Simulation summary

[r2SCAN] Hf3Mn2Co7 in R-3m: net spin moment = 1.20 μB per atom
[r2SCAN] NaHfW3Si8N16 in P-6m2: net spin moment = 0.00 μB per atom
[r2SCAN] Cr5Fe3 in Cmmm: net spin moment = 0.00 μB per atom
[r²SCAN+rVV10] K3IrCl7 in Cm: net spin moment = 0.00 μB per atom
[r²SCAN+U+rVV10] NaW2O2Cl6 in Imm2: net spin moment = 0.01 μB per atom
[r²SCAN+rVV10] Y6AlSe3 in P21/m: net spin moment = 0.00 μB per atom
[OFR2] Cr2Pt3 in I4/mmm (remark: doubtful): net spin moment = 0.36 μB per atom
[r2SCAN] NiScON in P4/mmm: net spin moment = 0.00 μB per atom
[r²SCAN+U+rVV10] Na2Cu5Si4O14 in P-1 (remark: the magnetic order is undecided): net spin moment = 0.12 μB per atom
[HSE06] Zn3In2O6 in P1: net spin moment = 0.00 μB per atom
[r2SCAN] Ti2IrAl3 in P63/mmc: net spin moment = 0.39 μB per atom
[r²SCAN+rVV10] Co2TiSe3 in P21/m: net spin moment = 0.00 μB per atom
[r2SCAN] Li4AsN3 in Ibca: net spin moment = 0.00 μB per atom
[r²SCAN+U] Ca2MnCr2O8·2H2O in P-1: net spin moment = 0.00 μB per atom
[r²SCAN+U] Cu3MgV4O14 in P1 (remark: the magnetic order is undecided): net spin moment = 0.05 μB per atom
[r²SCAN+U] Ca2Co(BO3)2 in C2/m: net spin moment = 0.00 μB per atom
[r2SCAN] BaAg4O3 in Ibam: net spin moment = 0.00 μB per atom
[r²SCAN+U] Mg2NiO3 in Immm: net spin moment = 0.00 μB per atom
[HSE06] KInTe2 in I4/mcm: net spin moment = 0.00 μB per atom
[r2SCAN] Mn5FeCo4 in P4/mmm (remark: the magnetic order is undecided): net spin moment = 1.82 μB per atom
[r²SCAN+U] Lu2CuFeO5 in P31m: net spin moment = 0.00 μB per atom
[LAK] double hexagonal close-packed lanthanum metal (remark: in its own antiferromagnetic order): net spin moment = 0.00 μB per atom
[r2SCAN] FeNi8 in C2/m: net spin moment = 0.97 μB per atom
[r2SCAN] MnInCr4S8 in F-43m: net spin moment = 0.55 μB per atom
[r2SCAN] CrRuIr2 in P4/mmm, using the NbRuIr2 cell parameters (remark: doubtful): net spin moment = 0.22 μB per atom
[r²SCAN+U] Mn2PtO6 in P-31m: net spin moment = 0.00 μB per atom
[r²SCAN+U+rVV10] titanium(II) bromide (TiBr2) in P-3m1: net spin moment = 0.00 μB per atom
[r²SCAN+U] Li4MnFeO6 in C2: net spin moment = 0.00 μB per atom
[r2SCAN] CoNi3 in P-6m2: net spin moment = 1.01 μB per atom [observed: Co0.25Ni0.75 (alloy, Fm-3m): saturation moment per atom 0.89 μB]
[HSEsol] RhNi3 in Pmmn (remark: doubtful: the cell isn't fully relaxed): net spin moment = 0.93 μB per atom
[r²SCAN+rVV10] La5Te5S2 in C2/m: net spin moment = 0.00 μB per atom
[PBEsol] NaCl-type plutonium selenide: net spin moment = 2.86 μB per atom